compound; space group; system; functional; remark; result
tetragonal BaGe2P2; P42mc, #105; S substituting for P (SP), growth conditions giving the lowest defect formation energy; r²SCAN with HSE06 band edges; -; "formation energy at the VBM for charge state +1 0.63 eV; formation energy at the VBM for charge state 0 1.87 eV"
monoclinic AgAlGe2O6; C2/c, #15; F substituting for O (FO), 8f (0.12, 0.11, 0.69), at equilibrium with the competing phases the host would decompose into; r²SCAN with HSE06 band edges; -; "formation energy at the VBM for charge state +1 0.28 eV; formation energy at the VBM for charge state -1 4.91 eV"
MgGeTe2; R-3m; Li on Mg's site, in the growth that favours it most; r²SCAN+rVV10 with HSE06 band edges; Its formation energy is below zero at every Fermi level, so either the crystal takes up this defect in bulk, or a competing phase that would limit it isn't listed; "formation energy at the VBM for charge state 0 -0.20 eV; formation energy at the VBM for charge state -1 -0.20 eV"
2H-WSe2; -; B substituting for Se (BSe), growth conditions giving the lowest defect formation energy; r²SCAN+rVV10 with HSE06 band edges; -; formation energy at the VBM for charge state -1 3.42 eV
W2SeS3; Pm; W vacancy, site 1b at 0.49 0.5 1.0, in the growth that favours it most; r²SCAN+rVV10 with HSE06 band edges; further charges may be stable; formation energy at the VBM for charge state -4 8.65 eV
ferroelectric LiNbO3; R3c; interstitial Li, in the growth that favours it most; r²SCAN with HSE06 band edges; further charges may be stable; formation energy at the VBM for charge state +1 -3.17 eV
2H-WS2; P63/mmc, #194; Cr substituting for W (CrW), growth conditions giving the lowest defect formation energy; r²SCAN+rVV10 with HSE06 band edges; -; "formation energy at the VBM for charge state 0 0.73 eV; formation energy at the VBM for charge state -1 1.90 eV; formation energy at the VBM for charge state -2 3.64 eV"
In2AlAs3; I-4m2; O on As's site, site 4f at 0 0.5 0.57, in the growth that favours it most; r²SCAN+rVV10 with HSE06 band edges; -; "formation energy at the VBM for charge state +1 2.36 eV; formation energy at the VBM for charge state 0 3.19 eV; formation energy at the VBM for charge state -1 3.64 eV; formation energy at the VBM for charge state -2 5.46 eV"
tetragonal K2UO4; I4/mmm, #139; U interstitial (U(i)), growth conditions giving the lowest defect formation energy; r²SCAN with HSE06 band edges; further charges may be stable; formation energy at the VBM for charge state 0 3.82 eV
chalcopyrite CuAlTe2; -; Al-on-Te antisite defect (AlTe), growth conditions giving the lowest defect formation energy; r²SCAN+rVV10 with HSE06 band edges; further charges may be stable; "formation energy at the VBM for charge state 0 3.51 eV; formation energy at the VBM for charge state -1 4.73 eV; formation energy at the VBM for charge state -2 6.42 eV; formation energy at the VBM for charge state -3 8.79 eV"
monoclinic AgGeSiP3; Cm, #8; H interstitial defect (H(i)), growth conditions giving the lowest defect formation energy; r²SCAN with HSE06 band edges; further charges may be stable; "formation energy at the VBM for charge state +1 1.25 eV; formation energy at the VBM for charge state -1 1.65 eV"
Mg2SnGeN4; Pmn21; O on N's site, site 2a at 0 0.67 0.64, in equilibrium with the phases into which the crystal would decompose; r²SCAN with HSE06 band edges; -; formation energy at the VBM for charge state 0 2.16 eV
monoclinic InSbSe; Cm, #8; S substituting for Se (SSe), 2a (0.42, 0, 0.74), allowed μi giving the lowest defect ΔHf; r²SCAN+rVV10 with HSE06 band edges; -; formation energy at the VBM for charge state 0 0.07 eV
orthorhombic SrSc2O4; Pnma, #62; Fe substituting for Sc (FeSc), growth environment most conducive to this defect, lattice site 4c (0.07, 0.25, 0.39); r²SCAN with HSE06 band edges; further charges may be stable; "formation energy at the VBM for charge state 0 0.64 eV; formation energy at the VBM for charge state -1 3.92 eV; formation energy at the VBM for charge state -2 9.10 eV; formation energy at the VBM for charge state -3 14.81 eV"
BaGeTeO6; P312; N on O's site, in the growth that favours it most; r²SCAN with HSE06 band edges; -; "formation energy at the VBM for charge state +1 2.85 eV; formation energy at the VBM for charge state 0 4.25 eV; formation energy at the VBM for charge state -1 7.23 eV"
tetragonal BeAl2SiN4; I-42m, #121; Ga substituting for Be (GaBe), growth conditions giving the lowest defect formation energy; r²SCAN with HSE06 band edges; -; "formation energy at the VBM for charge state +1 -3.13 eV; formation energy at the VBM for charge state 0 1.49 eV"
orthorhombic CaMgSi; Pnma, #62; B substituting for Si (BSi), growth conditions giving the lowest defect formation energy; r²SCAN with HSE06 band edges; further charges may be stable; formation energy at the VBM for charge state -1 1.81 eV
rhombohedral BiSbTe3; R3m, #160; Te interstitial (Te(i)), growth conditions giving the lowest defect formation energy; r²SCAN+rVV10 with HSE06 band edges; further charges may be stable; "formation energy at the VBM for charge state 0 1.78 eV; formation energy at the VBM for charge state -1 2.68 eV; formation energy at the VBM for charge state -2 3.19 eV"
spinel Y2MgS4; -; Mg interstitial (Mg(i)), growth conditions giving the lowest defect formation energy; r²SCAN with HSE06 band edges; further charges may be stable; "formation energy at the VBM for charge state +2 -3.74 eV; formation energy at the VBM for charge state +1 -1.05 eV"
y-Y2Si2O7; -; Pm substituting for Y (PmY), growth conditions giving the lowest defect formation energy; r²SCAN with HSE06 band edges; further charges may be stable; formation energy at the VBM for charge state 0 0.05 eV
skutterudite Co2Ge3S3; R-3; S vacancy, site 18f at 0.05 0.45 0.1, in the growth that favours it most; r²SCAN with HSE06 band edges; further charges may be stable; "formation energy at the VBM for charge state +2 2.59 eV; formation energy at the VBM for charge state +1 2.48 eV; formation energy at the VBM for charge state 0 2.36 eV; formation energy at the VBM for charge state -1 3.23 eV; formation energy at the VBM for charge state -2 4.27 eV"
monoclinic ZrMo2O8; C2/m, #12; Mo-on-Zr antisite defect (MoZr), growth conditions giving the lowest defect formation energy; r²SCAN+rVV10 with HSE06 band edges; -; "formation energy at the VBM for charge state +2 -4.58 eV; formation energy at the VBM for charge state +1 -2.04 eV; formation energy at the VBM for charge state 0 0.87 eV; formation energy at the VBM for charge state -1 4.18 eV; formation energy at the VBM for charge state -2 9.36 eV"
monoclinic PdP2; C2/c, #15; Ge substituting for P (GeP), growth conditions giving the lowest defect formation energy; r²SCAN with HSE06 band edges; -; "formation energy at the VBM for charge state 0 1.23 eV; formation energy at the VBM for charge state -1 1.25 eV"
Cu2MgO4; I41/a; Mg on Cu's site, in equilibrium with the phases into which the crystal would decompose; r²SCAN with HSE06 band edges; -; formation energy at the VBM for charge state -1 3.61 eV
tetragonal HgP2; P43212, #96; vacancy on the Hg sublattice (VHg), growth conditions giving the lowest defect formation energy; r²SCAN with HSE06 band edges; further charges may be stable; "formation energy at the VBM for charge state 0 2.56 eV; formation energy at the VBM for charge state -1 2.59 eV; formation energy at the VBM for charge state -2 2.78 eV"
Li7TaO6; R3; Li vacancy, site 9b at 0.02 0.73 0.56, in the growth that favours it most; r²SCAN with HSE06 band edges; further charges may be stable; "formation energy at the VBM for charge state 0 1.23 eV; formation energy at the VBM for charge state -1 2.68 eV"
tetragonal Sr2MgWO6; I4/m, #87; vacancy on the O sublattice (VO), lattice site 8h, frac. coords 0.22 0.29 0, in the growth limit where the defect forms most readily; r²SCAN with HSE06 band edges; further charges may be stable; "formation energy at the VBM for charge state +2 -5.10 eV; formation energy at the VBM for charge state +1 -1.64 eV; formation energy at the VBM for charge state 0 2.29 eV"
trigonal TlPt2Se3; P-3m1, #164; vacancy on the Pt sublattice (VPt), lattice site 3e (0.5, 0, 0), growth environment where the defect forms most readily; r²SCAN with HSE06 band edges; further charges may be stable; "formation energy at the VBM for charge state +2 1.25 eV; formation energy at the VBM for charge state 0 1.30 eV; formation energy at the VBM for charge state -1 1.51 eV; formation energy at the VBM for charge state -2 1.59 eV"
eulytine-type Bi4Ge3O12; -; vacancy on the Ge sublattice (VGe), growth conditions giving the lowest defect formation energy; r²SCAN with HSE06 band edges; -; "formation energy at the VBM for charge state +3 0.73 eV; formation energy at the VBM for charge state +2 2.14 eV; formation energy at the VBM for charge state +1 3.50 eV; formation energy at the VBM for charge state 0 5.02 eV; formation energy at the VBM for charge state -1 6.67 eV"
trigonal MgCdSe2; P3m1, #156; Tm substituting for Cd (TmCd), growth conditions giving the lowest defect formation energy; r²SCAN+rVV10 with HSE06 band edges; -; "formation energy at the VBM for charge state +1 -0.65 eV; formation energy at the VBM for charge state 0 1.68 eV"
tetragonal Cu2InAlTe4; I-4, #82; vacancy on the Cu sublattice (VCu), growth environment most conducive to this defect, lattice site 2c (0, 0.5, 0.25); r²SCAN+rVV10 with HSE06 band edges; -; "formation energy at the VBM for charge state 0 0.42 eV; formation energy at the VBM for charge state -1 0.48 eV"
rhombohedral AgTaO3; R-3c, #167; vacancy on the O sublattice (VO), μi fixed by the host's decomposition phases; r²SCAN with HSE06 band edges; further charges may be stable; "formation energy at the VBM for charge state +2 -0.97 eV; formation energy at the VBM for charge state +1 1.91 eV; formation energy at the VBM for charge state 0 4.55 eV"